## V$_2$O$_5$ in Fdd2, hole transport
r²SCAN with spin–orbit coupling results
remark: The holes are so heavy that they may hop rather than move in bands, which the calculation assumes
thermopower S with 1e+18 carriers/cm³ at 300 K: 788 uV/K
thermopower S with 1e+19 carriers/cm³ at 300 K: 590 uV/K
thermopower S with 1e+20 carriers/cm³ at 300 K: 392 uV/K
thermopower S with 1e+21 carriers/cm³ at 300 K: 199 uV/K

## Ge$_3$Si$_{13}$ in P1, hole transport
HSE06 with spin–orbit coupling results
maximum PF/τ at 300 K with a Seebeck coefficient of at least 100 μV/K in magnitude: 11 ×10¹⁰ W/(m K² s)

## Zn$_2$Zr$_2$Hf in P4/mbm
DFT-r2SCAN results
net magnetization: 0.2 μB/atom

## Np$_2$H$_4$S in R$\bar{3}$m
DFT-r2SCAN results
shortest Np–H bond length: 2.23 angstrom
shortest H–S bond length: 2.89 angstrom

## Ac2PaRb2S6 in No. 12
r²SCAN+rVV10 results
electron effective mass m$_e$* at 8° from a: 2.6 m0
electron effective mass along the b axis: 2.7 m0
electron effective mass at 8° from the normal to the ab plane: 8.0 m0

## V$_2$Ta$_2$GaSe$_8$ in Imm2
DFT-r2SCAN results
mean atomic volume: 22 Å^3/atom

## KSb$_5$S$_8$ in Pc
r²SCAN+rVV10 shifted to the HSE06 gap results
calculated absorption onset relative to the band gap: 0.05 eV
lowest photon energy with direct absorption coefficient α$_{dir}$ ≥ 10 μm⁻¹: 2.54 eV
absorption coefficient at 589 nm from direct transitions: 0.00 per μm
ideal solar conversion efficiency of a 0.5 micron thick PV cell without phonon-assisted absorption: 17.1 %

## L12 TiIr3 in Pm-3m, Cr substituting for Ti, 1 in 8
DFT-r2SCAN results
average DOS within approximately ±0.4 eV of the Fermi level: 0.644 states/eV per atom

## C12H10Cl2N2O6 in P-1
r²SCAN+rVV10 results
elastic tensor component C$_{45}$: -1.1 GPa
elastic tensor component C$_{46}$: 11.4 GPa
elastic tensor component C$_{56}$: -3.1 GPa

## Ga$_3$Cu$_2$Mg in Immm
DFT-r2SCAN results
DOS at E$_F$: 0.28 per eV per atom

## Nb (110)/HfO$_2$ (110) (polar orthorhombic hafnia type)
r²SCAN+rVV10 results
remark: this method failed a lab check: a work of adhesion's change between two substrates
interfacial cleavage energy: 2.13 J/m²
work of adhesion W$_{ad}$ (at most 2γ_metal): 2.13 J/m²
angle of contact: 98 °

## ScH$_2$Cl in R$\bar{3}$m
DFT-r2SCAN results
r²SCAN bandgap excluding SOC: 0.30 eV